DFT results

## D023 hafnium trialuminide in I4/mmm
rev-vdW-DF2 results
net magnetisation: 0.00 μB per formula unit

## hexagonal BaSrZn2Sn2 in P-6m2
r2SCAN results
magnetic moment: 0.00 μB per formula unit

## delafossite silver indium oxide
r²SCAN+rVV10 results
net moment per formula unit: 0.00 μB

## MgNb6O16 in P-1
PBEsol results
net magnetic moment: 0.00 μB/formula unit